Simulation summary

Task: estimate the PET-MAD, harmonic, on a structure that the potential relaxed and DFT didn't result for YGeO3 (C2/m, monoclinic).
Answer: first phononic band gap edge ratio from a machine-learned interatomic potential (upper/lower, 1 when there is no gap) 1.2, zero-point energy from a machine-learned potential 64.0 meV/atom and vibrational contribution to the entropy at T = 298 K (ML potential) 102.5 J/(mol K)

Task: estimate the a learned potential, harmonic, on a structure that the potential relaxed and DFT didn't result for BaPd2P4 (I4/mmm, tetragonal) (element: Ba).
Answer: first phononic band gap edge ratio from a machine-learned interatomic potential (upper/lower, 1 when there is no gap) 1.05, zero-point energy from a machine-learned potential 40.7 meV/atom, vibrational contribution to the entropy at T = 298 K (ML potential) 215.6 J/(mol K), MLIP-predicted mean barium phonon frequency 81 1/cm and single-axis rms vibrational amplitude of barium at 298 K with a machine learning interatomic potential 0.110 Å

Q: What does PET-MAD, harmonic, on a structure that the potential relaxed and DFT didn't give for CuZr2N3 (R-3m)?
A: The first phononic band gap edge ratio from a machine-learned interatomic potential (upper/lower, 1 when there is no gap) is 1.03, the zero-point energy from a machine-learned potential is 65.6 meV/atom and the vibrational contribution to the entropy at T = 298 K (ML potential) is 125.4 J/(mol K).

Task: estimate the a learned potential, harmonic, on a structure that the potential relaxed and DFT didn't result for K3CuIn4Se8 (P2_1, monoclinic).
Answer: first phononic band gap edge ratio from a machine-learned interatomic potential (upper/lower, 1 when there is no gap) 1.05, zero-point energy from a machine-learned potential 23.7 meV/atom and vibrational contribution to the entropy at T = 298 K (ML potential) 659 J/(mol K)

Task: estimate the PET-OMat, harmonic, on a structure that the potential relaxed and DFT didn't result for SnVO2 (P2_1/c, monoclinic).
Answer: first phononic band gap edge ratio from a machine-learned interatomic potential (upper/lower, 1 when there is no gap) 1, zero-point energy from a machine-learned potential 53.9 meV/atom and vibrational contribution to the entropy at T = 298 K (ML potential) 99.2 J/(mol K)

Q: What does PET-MAD, harmonic, on a structure that the potential relaxed and DFT didn't give for MoSbO5 (Pc, monoclinic)?
A: The first phononic band gap edge ratio from a machine-learned interatomic potential (upper/lower, 1 when there is no gap) is 1, the zero-point energy from a machine-learned potential is 70.1 meV/atom and the vibrational contribution to the entropy at T = 298 K (ML potential) is 135.1 J/(mol K).

Q: What does a learned potential, harmonic, on a structure that the potential relaxed and DFT didn't give for Ti3N2 (Immm, orthorhombic)?
A: The first phononic band gap edge ratio from a machine-learned interatomic potential (upper/lower, 1 when there is no gap) is 1.44, the zero-point energy from a machine-learned potential is 73.6 meV/atom and the vibrational contribution to the entropy at T = 298 K (ML potential) is 77.0 J/(mol K).

Task: estimate the a learned potential, harmonic, on a structure that the potential relaxed and DFT didn't result for CsClO4 (P2/c, monoclinic).
Answer: first phononic band gap edge ratio from a machine-learned interatomic potential (upper/lower, 1 when there is no gap) 3.17, zero-point energy from a machine-learned potential 81.2 meV/atom and vibrational contribution to the entropy at T = 298 K (ML potential) 174.0 J/(mol K)
As measured, CsClO4 (Pnma) has a standard entropy of 175.1 J/(mol K) (298 K).

Task: estimate the PET-MAD, harmonic, on a structure that the potential relaxed and DFT didn't result for ZnIn2SiN4 (Pc, monoclinic).
Answer: first phononic band gap edge ratio from a machine-learned interatomic potential (upper/lower, 1 when there is no gap) 1.45, zero-point energy from a machine-learned potential 76.4 meV/atom and vibrational contribution to the entropy at T = 298 K (ML potential) 144.0 J/(mol K)

Task: estimate the a learned potential, harmonic, on a structure that the potential relaxed and DFT didn't result for Ta5Si3N (P6_3/mcm, hexagonal).
Answer: first phononic band gap edge ratio from a machine-learned interatomic potential (upper/lower, 1 when there is no gap) 1.33, zero-point energy from a machine-learned potential 47.0 meV/atom and vibrational contribution to the entropy at T = 298 K (ML potential) 239.4 J/(mol K)

Q: What does a learned potential, harmonic, on a structure that the potential relaxed and DFT didn't give for LaYScAlO6 (P42)?
A: The first phononic band gap edge ratio from a machine-learned interatomic potential (upper/lower, 1 when there is no gap) is 1.04, the zero-point energy from a machine-learned potential is 68.2 meV/atom and the vibrational contribution to the entropy at T = 298 K (ML potential) is 180 J/(mol K).

Q: What does a learned potential, harmonic, on a structure that the potential relaxed and DFT didn't give for V2Mo2C3 (C2/m, monoclinic)?
A: The first phononic band gap edge ratio from a machine-learned interatomic potential (upper/lower, 1 when there is no gap) is 1.81, the zero-point energy from a machine-learned potential is 76.0 meV/atom and the vibrational contribution to the entropy at T = 298 K (ML potential) is 114.8 J/(mol K).